Computed values

compound & space group & system & theory & remark & result \\
\hline
monoclinic AlBa2H7 & C2/c & at 600 K & r2SCAN & - & κL 2.0 W/(m·K); isotopically pure lattice thermal conductivity 2.0 W/(m·K); phonon thermal conductivity for a grain size of 100 nm 1.6 W/(m·K); phononic thermal diffusivity 0.90 mm²/s; volumetric specific heat at constant volume 2.23 MJ/(m³ K); anharmonic linewidth/frequency (heat-capacity-weighted, %) 6.7 \\
rhombohedral Au2MgCa & R-3m & - & r2SCAN & - & resistivity × MFP, worst axis 18.2 ×10⁻¹⁶ Ω m² \\
KScO2 & R-3m & - & r2SCAN & - & in-plane electron effective mass m*ab 0.81 m_e; conduction-band effective mass along c 0.89 m_e \\
cubic AmKFr2F6 & Fm-3m & - & r2SCAN & - & magnetic moment 0.60 Bohr magnetons per atom \\
monoclinic CdCs2O2 & C2/m & - & r2SCAN+rVV10 & - & E_form -1.27 eV atom⁻¹ \\
NiCoTeO6 & P42nm & - & PBEsol+U & - & electronic dielectric constant 12.0; ionic dielectric constant 8.87; refraction index 3.46; linear birefringence 0.110; below-bandgap Fresnel reflectance 0.304; electronic polarizability volume 17.0 Å³ per formula unit \\
Ag2AtF·H2O & P21 & - & r2SCAN+rVV10 & - & mh* (∥ b) 0.20 m_e; hole effective mass at 3° from the a axis 2.3 m_e; effective mass of holes at 3° to the ab-plane normal 8.8 m_e \\
Suzuki-type MgLi6Br8(110) surface & Fm-3m & - & r2SCAN & - & E_surf 0.25 J/m^2 \\
SrNbVO6 & P3 & - & r2SCAN & - & K0 95 GPa \\
Y2PtAuAl4 & Amm2 & - & r2SCAN & - & rigidity modulus 65.9 GPa; elastic modulus 164 GPa; Poisson's ratio 0.24; D_calc 7.37 g/cm^3; bulk modulus of elasticity 103 GPa; elastic anisotropy (universal index) 0.52 \\
monoclinic BaBePO4F(010) surface & Cc & terminated by O over O & r2SCAN & - & position of filled surface states above the valence band edge 0.86 eV; lowest empty surface level below the bottom of the conduction band 0.49 eV; mean tensile surface stress (τ11 + τ22)/2 0.4 N/m \\
trigonal Bi4GeTe7 & P-3m1 & electrons & HSE06 + SOC & - & thermoelectric power at 900 K and a carrier density of 1e+20 cm⁻³ -115 μV K⁻¹ \\
cubic GaAgBa & P2_13 & - & r2SCAN & - & Vzz at the Ga nucleus 6.41 ×10²¹ V/m²; EFG asymmetry parameter η at the Ga site 0.00; Ga quadrupolar coupling constant CQ (absolute value) 26.5 MHz; max. NQR freq. (Ga) 13.3 MHz \\
tetragonal Ag2CeGe2 & I4/mmm & - & r2SCAN & - & N_5d(EF) of Ce in states/(eV·Ce atom) 0.40; N_4f(EF) of Ce in states/(eV·Ce atom) 0.37; N_4d(EF) of Ag in states/(eV·Ag atom) 0.042; N_4s(EF) of Ge in states/(eV·Ge atom) 0.018; N_4p(EF) of Ge in states/(eV·Ge atom) 0.21 \\
orthorhombic Sm2BaS4 & Pnma & - & r2SCAN+rVV10 shifted to the HSE06 gap & - & a-axis refractive index at 589 nm 2.46; refractive index at 589 nm for light polarized along b 2.52; index of refraction for c-polarized light (589 nm) 2.51 \\
Sc4CoPt3 & Pmmm & - & r2SCAN & - & D_calc 9.91 g/cm^3 \\
trigonal InAg6Ca2 & P-3m1 & - & r2SCAN & - & elastic constant C11 84.5 GPa; elastic constant C12 47.6 GPa; elastic constant C13 63.7 GPa; elastic constant C33 79.5 GPa; elastic constant C44 5.9 GPa; elastic constant C14 7.0 GPa \\
orthorhombic Bi2AgPd8 & Immm & - & r2SCAN & - & mean Pd Bader volume 17.0 Å3; mean Ag Bader volume 15.4 Å3; mean Bi Bader volume 20.1 Å3 \\
orthorhombic NaCeC2O6 & Pmc2_1 & - & r2SCAN+U & - & average electron effective mass 41.00 m_e \\
BaMn2O(PO4)2 & C2 & - & r2SCAN+U & - & magnetic moment 0.57 Bohr magnetons per atom \\
V3O5F & Pmn21 & - & r2SCAN+U and HSE06 & - & electronic dielectric constant 6.71; ionic dielectric constant 16.3; refraction index 2.59; linear birefringence 0.159; below-bandgap Fresnel reflectance 0.196; electronic polarizability volume 14.4 Å³ per formula unit \\
monoclinic K5RbCl6 & C2/m & - & HSE06 & - & calculated E_gap 6.54 eV \\
monoclinic KCsF3 & P2_1/m & - & r2SCAN & - & energy offset ΔE to the next same-spin valence band 0.00 eV; splitting between the highest spin-up and highest spin-down valence states 0.03 eV \\
orthorhombic IrCo2Cr & Cmcm & - & r2SCAN & - & elastic constant C11 400 GPa; elastic constant C12 120 GPa; elastic constant C13 88.5 GPa; elastic constant C22 369 GPa; elastic constant C23 81.4 GPa; elastic constant C33 376 GPa \\
BaAl2Si2O8 & P21/c & - & r2SCAN & - & cv at 298 K 0.557 J/g·K \\
monoclinic lanthanum diselenide (LaSe2) & P2_1/c & electrons & HSE06 + SOC & - & maximum PF/τ at 300 K 2.5 ×10¹⁰ W/(m K² s); maximum PF/τ at 600 K 7.4 ×10¹⁰ W/(m K² s); maximum PF/τ at 900 K 14 ×10¹⁰ W/(m K² s) \\
SrHfV2O8 & P-3m1 & - & HSE06 & - & unit-cell parameter a 5.600 Å; unit cell dimension c 6.906 Å; D_calc 4.392 g/cm^3; mean nearest-neighbour distance 1.794 Å \\
Cu(SO2)2(PF6)2 & Fdd2 & - & r2SCAN & - & NV (300 K) 5.1e+20 cm^-3; energy offset ΔE to the next same-spin valence band 0.00 eV; splitting between the highest spin-up and highest spin-down valence states 0.53 eV \\
monoclinic HfO2 & P21/c & interstitial F & HSE06 & F_i can rearrange into a lower defect; shallow levels aren't counted & lowest charge at which the defect is stable -1 e \\
RuCu4Zn5 & Pmmm & 99Ru Mössbauer spectrum & r2SCAN & - & isomeric shift of ruthenium referred to Ru metal -0.52 mm/s; signed quadrupole coupling constant (QCC) of Ru -0.15 mm/s; Vzz at the Ru nucleus -1.95 ×10²¹ V/m²; EFG asymmetry parameter η at the Ru site 0.55 \\
triclinic antimony thiophosphate (SbPS4) & P-1 & Al on the Sb site, site 2i at 0.41 0.48 0.84, in the growth that favours it most & r2SCAN+rVV10 with HSE06 band edges & further charges may be stable & formation energy at the VBM for charge state 0 0.41 eV \\
Ag2IrF7 & C2/c & - & r2SCAN & - & Vzz at the Ag nucleus 5.10 ×10²¹ V/m²; EFG asymmetry parameter η at the Ag site 0.82 \\